crystal, space group, functional, result
rhombohedral Ag2Ba2Br, #166, r2SCAN+rVV10, unscreened intraband plasma energy 3.21 eV; smallest principal value of unscreened ħω_p 2.13 eV; Q_LSP (−ε′/ε″) at 633 nm 0.25; fraction of incident sunlight absorbed by an opaque specimen 56 %; daylight transmission at 10 nm thickness 51 %; hyperbolic window width 0.00 eV
Cs2PtH4, P42/mnm, r2SCAN meta-GGA, cesium 5p occupation number per atom 6.0; Cs 5p-band center vs. VBM (occupied states) -7.53 eV; platinum 5d occupation number per atom 9.1; Pt 5d-band center vs. VBM (occupied states) -0.85 eV; hydrogen 1s occupation number per atom 1.3; H 1s-band center vs. VBM (occupied states) -1.92 eV
monoclinic IrCa2Na2O6, #12, r2SCAN meta-GGA, net magnetization 0.00 μ_B/atom
monoclinic Sn3Hf2Se10, #12, DFT-LDA, electronic DOS in a window of about ±0.4 eV centered on the Fermi energy 0.283 states/eV per atom